Calculated properties

| compound | space group | method | result |
|---|---|---|---|
| Cr-Fe compound Cr8Fe | I4/mmm, #139 | r²SCAN | cell volume 228.1 Å³; number of atoms in the cell 18; volume per atom 12.67 Å³ |
| Pr-Fe-Zn-Ga compound Pr3Fe3Zn8Ga | Pm-3m, #221 | GGA-PBE | unit-cell volume (15 atoms) 281.6 Å³ |
| rubidium hexafluoroiridate(V) | R-3m, #166 | r²SCAN | volume of the conventional unit cell (hexagonal axes) 392.6 Å³; number of atoms in the cell 24 |
| ZnN6 | P21/c | rVV10 | cell volume V 388.9 Å³; number of atoms in the cell 28 |
| Mg-Zn-In-Ga compound Mg12Zn2In3Ga | P-6, #174 | HSE | unit-cell volume (18 atoms) 384.0 Å³ |
| Li2AuSn2 | I41/amd | r²SCAN | volume of the unit cell (20 atoms) 414.8 Å³ |
| Ti2InC MAX phase | - | vdW-DF2 | volume of the unit cell (Z = 2) 128.7 Å³ |
| cerium thorium oxide (CeThO4) | P4/mmm, #123 | r²SCAN | volume of the conventional unit cell 84.24 Å³; number of atoms in the cell 6 |
| TiMo2SiC2 | P6_3/mmc, #194 | GGA-PBEsol | conventional cell volume 138.3 Å³; number of formula units Z 2 |
| ordered SiTe0.5S1.5 | C2, #5 | r²SCAN | unit cell volume 309.1 Å³; number of atoms in the cell 12; volume per atom 25.76 Å³ |
| gallium aluminum nitride (Ga3Al2N5) | P2_1, #4 | r²SCAN | volume of the unit cell 219.6 Å³; number of formula units Z 2 |
| samarium copper tungsten oxide (SmCuW2O8) | P-1, #2 | r²SCAN | unit-cell volume (Z = 2) 311.0 Å³ |
| hafnium niobium carbide (Hf4NbC4) | I4/m, #87 | PET-MAD-S 1.6 (machine-learned potential) | conventional cell volume 242.0 Å³; number of atoms in the cell 18 |
| Te8IBr | P1 | optB86b-vdW | unit cell volume 342.2 Å³; number of formula units Z 1 |
| AgBi2TeS3 | R-3m, #166 | r²SCAN+rVV10 | volume of the unit cell (hexagonal axes) 1144 Å³; number of formula units Z 6; volume per atom 27.24 Å³ |
| Pb3Cd2S4Se | R3m, #160 | GGA-PBEsol | unit cell volume (hexagonal axes, 30 atoms) 735.5 Å³ |